Calculated properties

Compound & Symmetry & Case & Theory & Remark & Result \\
\hline
CuGeP2 & - & (110) film, about 8 Å thick (on the ordered crystal's own axes), with As for the outermost P & HISS & doubtful & computed E_gap 0.2 eV \\
Ga₃Mg₂Ru & Cmcm, orthorhombic & - & r²SCAN & - & average interband ε₂ between 800 and 2500 nm 24 \\
MoCr2B4 & Immm & - & r²SCAN & - & Cr quadrupolar coupling magnitude 7.37 MHz; highest Cr NQR frequency 3.69 MHz \\
CaSiSr & F-43m, cubic & neutral V_{Sr} center, 24-atom cell, from the pure elements & LDA & doubtful: it includes the strain energy of another functional's geometry & energy of formation 3.1 eV \\
MnPtSe₄ & C2/m, monoclinic & - & r2SCAN+rVV10 & - & elastic tensor component C11 41.2 GPa; elastic tensor component C12 37.5 GPa; elastic tensor component C13 28.0 GPa; elastic tensor component C22 139 GPa; elastic tensor component C23 25.8 GPa; elastic tensor component C33 114 GPa \\
La₃TaO₇(001) on a cubic lanthanum aluminate (110) substrate & - & - & r2SCAN+rVV10 with HSE06 band edges & - & VBM of the film relative to the substrate 0.578 eV; CBM of the film relative to the substrate 0.637 eV \\
Cl₆KV & R-3, rhombohedral & - & r2SCAN+rVV10 & - & incompressibility 19 GPa \\
Fe₅Hf₆Ir & Cmmm, orthorhombic & - & r²SCAN & - & DOS at the Fermi level (SOC included) 0.34 per eV per atom; cohesion energy calculated with SO coupling 5.78 eV/atom \\